compound & space group & method & result \\
\hline
CdZnP4 & Pc & r2SCAN+rVV10 & unit-cell volume (12 atoms) 254.3 Å³ \\
Nb3CN2 & Amm2 & DFT-LDA & volume of the conventional unit cell (Z = 2) 136.5 Å³ \\
Pt3Ag2P & P4332 & DFT (PBEsol) & unit cell volume 372.2 Å³; number of atoms in the cell 24 \\
MgCd3Te4 & P-4m2 & DFT-LDA & unit-cell volume 260.1 Å³; number of formula units Z 1 \\
tetragonal WO3 & P4/ncc & DFT (PBEsol) & cell volume 213.8 Å³; number of atoms in the cell 16 \\
SrLiAs & P63/mmc & DFT (PBEsol) & volume of the conventional unit cell 138.2 Å³; number of atoms in the cell 6 \\
BiAlTeCl4 & I-4 & r2SCAN+rVV10 & volume of the conventional unit cell (56 atoms) 1709 Å³; volume per atom 30.51 Å³ \\
LaMnRhO4 & P-1 & r2SCAN+U & unit cell volume 353.1 Å³; number of atoms in the cell 28 \\